DFT results

- Li2Te in F-43m: an optimally tuned hybrid (PBE-based) tuned share of exact exchange at short range 38.5 %, spread of the Wannier function that it's tuned on 2.96 Å²
- HfMoO4(SeO3) in P1: an optimally tuned hybrid (PBE-based) tuned share of exact exchange at short range 27.6 %, spread of the Wannier function that it's tuned on 1.26 Å²
- Al2 Mg1 Te4 in P-42m: an optimally tuned hybrid (PBE-based) tuned share of exact exchange at short range 37.4 %, spread of the Wannier function that it's tuned on 2.85 Å²
- Br1 Cl1 Tl2 in R-3m: an optimally tuned hybrid (PBE-based) tuned share of exact exchange at short range 38.2 %, spread of the Wannier function that it's tuned on 4.08 Å²
- Bi1 S3 Sb1 in P2_1/m: an optimally tuned hybrid (PBE-based) tuned share of exact exchange at short range 19.4 %, spread of the Wannier function that it's tuned on 3.25 Å²
- Na2GeO3 (sodium germanate) in Cmc2_1: an optimally tuned hybrid (PBE-based) tuned share of exact exchange at short range 33.3 %, spread of the Wannier function that it's tuned on 0.92 Å²
- PbCuSeF in P4/nmm: an optimally tuned hybrid (PBE-based) tuned share of exact exchange at short range 24.2 %, spread of the Wannier function that it's tuned on 4.11 Å²
- LiZnSb in F-43m: an optimally tuned hybrid (PBE-based) tuned share of exact exchange at short range 22.0 %, spread of the Wannier function that it's tuned on 5.17 Å²
- TaSbO4 in Pna21: an optimally tuned hybrid (PBE-based) tuned share of exact exchange at short range 23.4 %, spread of the Wannier function that it's tuned on 1.11 Å²
- Cs1 Sb3 Te2 in Cm: an optimally tuned hybrid (PBE-based) tuned share of exact exchange at short range 21.5 %, spread of the Wannier function that it's tuned on 5.06 Å²
- Be1 Cl3 Li3 Te1 in R3m: an optimally tuned hybrid (PBE-based) tuned share of exact exchange at short range 45.3 %, spread of the Wannier function that it's tuned on 4.81 Å²
- spinel CdRh2O4: an optimally tuned hybrid (PBE-based) tuned share of exact exchange at short range 15.9 %, spread of the Wannier function that it's tuned on 0.88 Å²